Simulation summary

formula, symmetry, functional, result
AgAu7PtPd2, Cm, EAM (force field), unit cell volume (Z = 2) 359.0 Å³
hexagonal diamond Si, -, DFT (PBEsol), unit cell volume 80.43 Å³; number of atoms in the cell 4
PdNiSi2, Cm, MACE-MPA-0 (machine-learned potential), volume of the conventional unit cell 104.4 Å³; number of atoms in the cell 8
SnNa2Sb2, I-42d, r2SCAN meta-GGA, conventional cell volume 655.4 Å³; number of formula units Z 4
MoCsCl6, R-3m, r2SCAN meta-GGA, conventional cell volume (hexagonal axes) 729.4 Å³; number of formula units Z 3
RuLiGa2, Fm-3m, PET-OMAD-S (machine-learned potential), unit cell volume (16 atoms) 214.0 Å³
CaF2, Pnma, optB88-vdW, volume of the conventional unit cell 150.2 Å³; number of formula units Z 4; volume per atom 12.52 Å³
Ag2Ge2RuS5, P2_1, r²SCAN+rVV10, volume of the conventional unit cell 1566 Å³; number of formula units Z 8; volume per atom 19.57 Å³
HgSn2MgSe4, P2/m, r2SCAN meta-GGA, unit cell volume 198.1 Å³; number of atoms in the cell 8; volume per atom 24.76 Å³
CdPbOCl2, Pnma, r2SCAN meta-GGA, cell volume 439.0 Å³; number of atoms in the cell 20
CsAuF6, R-3m, PBEsol+D3(BJ), "volume of the unit cell (hexagonal axes, Z = 3) 427.0 Å³; volume per atom 17.79 Å³"
CaSrO2, I4_1/amd, SG4, conventional cell volume 245.7 Å³; number of formula units Z 4
Sn2SrTe3, P-3m1, DFT (PBEsol), unit cell volume 197.9 Å³; number of atoms in the cell 6
UMnNaSe4, Imma, r²SCAN+rVV10, unit-cell volume (Z = 4) 717.9 Å³
AuHgSF, P2_1/c, r²SCAN+D4, cell volume (Z = 4) 329.3 Å³
Al2Si7C7N2, P3m1, r2SCAN meta-GGA, volume of the conventional unit cell 186.7 Å³; number of formula units Z 1